Formula  Symmetry  Theory  Result
La4NiFe3O12  P-1  r2SCAN+U  electrons per atom (filled shells, Fe 3d) 5.6; band centre from the Fermi level (filled shells, Fe 3d) -6.01 eV; electrons per atom (filled shells, O 2p) 5.0; band centre from the Fermi level (filled shells, O 2p) -2.95 eV
monoclinic CsSrPSe₄  P2₁/m  r2SCAN+rVV10  quadrupole coupling size (Sr) 24.4 MHz; highest NQR line (Sr) 3.94 MHz; field gradient Vzz (P) 0.55 ×10²¹ V/m²; field gradient's asymmetry (P) 0.04